* Hf4Ni3Au [Pm]: BEEF-vdW volume of the conventional unit cell (8 atoms) 139.5 Å³, volume per atom 17.44 Å³
* Ni3Au3Sn2 [P-6m2]: MACE-MPA-0 (machine-learned potential) volume of the conventional unit cell 132.7 Å³, number of atoms in the cell 8
* monoclinic Cu2Mn3O8 (copper manganese oxide) [#12]: r²SCAN volume of the conventional unit cell 260.0 Å³, number of atoms in the cell 26
* Al2SbAs [P-4m2]: RPBE volume of the conventional unit cell (4 atoms) 109.0 Å³, volume per atom 27.25 Å³
* orthorhombic CsSr2BiO5 (cesium strontium bismuth oxide) [#71]: WC volume of the conventional unit cell 318.5 Å³, number of atoms in the cell 18, volume per atom 17.69 Å³
* tetragonal intermetallic Hf2VRu [#123]: MACE-MPA-0 (machine-learned potential) volume of the conventional unit cell 70.36 Å³, number of formula units Z 1
* tetragonal Ba2PNbO6 [#123]: MACE-MPA-0 (machine-learned potential) (remark: doubtful: it relaxed to a cell whose proportions differ from the given one's by over 8%) volume of the conventional unit cell (Z = 1) 148.5 Å³
* W3Mo [Cmmm]: PET-OMat-S (machine-learned potential) volume of the conventional unit cell 128.6 Å³, number of atoms in the cell 8